compound & space group & method & result \\
\hline
Cr₄Mo₃V₂ & P-3m1 & r2SCAN & energy above the ground-state hull 134 meV per atom; crystal binding energy relative to isolated atoms 4.41 eV per atom; density of states at the Fermi energy 0.53 per eV per atom; γ_band 11.25 mJ/(mol K²); ρ 8.12 g/cm³ \\
Pa₂BaSe₅ & I4/mcm & r2SCAN+rVV10 & energy above the ground-state hull 0.0 meV per atom; crystal binding energy relative to isolated atoms 5.57 eV per atom; density of states at the Fermi energy 0.42 per eV per atom; γ_band 7.84 mJ/(mol K²); ρ 7.69 g/cm³; E_form (SOC) -1.897 eV per atom \\
Al₅Au₃Ba₂ & Ibam & r2SCAN & energy above the ground-state hull 34 meV per atom; crystal binding energy relative to isolated atoms 3.79 eV per atom; density of states at the Fermi energy 0.49 per eV per atom; γ_band 11.6 mJ/(mol K²); ρ 7.27 g/cm³; E_form (SOC) -0.585 eV per atom \\
NiTiScSi₂ & C2/m & r2SCAN & energy above the ground-state hull 30 meV per atom; crystal binding energy relative to isolated atoms 5.38 eV per atom; density of states at the Fermi energy 0.45 per eV per atom; γ_band 5.35 mJ/(mol K²); ρ 4.63 g/cm³ \\
AlFe₂Ge & Pm-3m & r2SCAN & energy above the ground-state hull 195 meV per atom; crystal binding energy relative to isolated atoms 4.18 eV per atom; density of states at the Fermi energy 0.38 per eV per atom; γ_band 3.56 mJ/(mol K²); ρ 7.31 g/cm³ \\
ZrCr₂Na₃Se₆ & C2/m & r2SCAN & energy above the ground-state hull 30 meV per atom; crystal binding energy relative to isolated atoms 3.82 eV per atom; density of states at the Fermi energy 0.43 per eV per atom; γ_band 12.2 mJ/(mol K²); ρ 4.65 g/cm³ \\
Pt₂Ni₈Sb & C2/m & r2SCAN & energy above the ground-state hull 55 meV per atom; crystal binding energy relative to isolated atoms 4.71 eV per atom; density of states at the Fermi energy 1.17 per eV per atom; γ_band 30.4 mJ/(mol K²); ρ 12.13 g/cm³; E_form (SOC) -0.064 eV per atom \\
Pd₄Ba₂GeSb₃ & P-4m2 & r2SCAN & energy above the ground-state hull 16 meV per atom; crystal binding energy relative to isolated atoms 4.02 eV per atom; density of states at the Fermi energy 0.52 per eV per atom; γ_band 12.4 mJ/(mol K²); ρ 7.97 g/cm³; E_form (SOC) -0.816 eV per atom \\
VTiC₂ & P6₃/mmc & r2SCAN & energy above the ground-state hull 85 meV per atom; crystal binding energy relative to isolated atoms 6.85 eV per atom; density of states at the Fermi energy 0.48 per eV per atom; γ_band 4.56 mJ/(mol K²); ρ 5.37 g/cm³ \\
AgPt₂Mn & P4/mmm & r2SCAN & energy above the ground-state hull 41 meV per atom; crystal binding energy relative to isolated atoms 4.77 eV per atom; density of states at the Fermi energy 0.40 per eV per atom; γ_band 3.80 mJ/(mol K²); ρ 14.86 g/cm³; E_form (SOC) -0.383 eV per atom \\
ScAgGe2 & P4/mmm & r2SCAN & energy above the ground-state hull 142 meV per atom; crystal binding energy relative to isolated atoms 3.97 eV per atom; density of states at the Fermi energy 0.43 per eV per atom; γ_band 4.04 mJ/(mol K²); ρ 6.94 g/cm³ \\
Pt₃RhNiW & Cmcm & r2SCAN & energy above the ground-state hull 92 meV per atom; crystal binding energy relative to isolated atoms 6.01 eV per atom; density of states at the Fermi energy 0.73 per eV per atom; γ_band 10.32 mJ/(mol K²); ρ 17.91 g/cm³; E_form (SOC) -0.140 eV per atom \\
Ba5Au2In & I4/mcm & r2SCAN & energy above the ground-state hull 1 meV per atom; crystal binding energy relative to isolated atoms 3.00 eV per atom; density of states at the Fermi energy 0.87 per eV per atom; γ_band 16.48 mJ/(mol K²); ρ 6.14 g/cm³; E_form (SOC) -0.580 eV per atom \\
CuGa2Te4 & I-42m & r2SCAN+rVV10 & energy above the ground-state hull 39 meV per atom; crystal binding energy relative to isolated atoms 3.17 eV per atom; density of states at the Fermi energy 0.48 per eV per atom; γ_band 7.98 mJ/(mol K²); ρ 5.89 g/cm³; E_form (SOC) -0.284 eV per atom \\
Y2Mn4Al3C3 & C2/c & r2SCAN & energy above the ground-state hull 17 meV per atom; crystal binding energy relative to isolated atoms 4.92 eV per atom; density of states at the Fermi energy 0.49 per eV per atom; γ_band 13.7 mJ/(mol K²); ρ 5.13 g/cm³ \\
CdSrGe & Pnma & r2SCAN & energy above the ground-state hull 0.0 meV per atom; crystal binding energy relative to isolated atoms 2.81 eV per atom; density of states at the Fermi energy 0.09 per eV per atom; γ_band 0.63 mJ/(mol K²); ρ 5.89 g/cm³ \\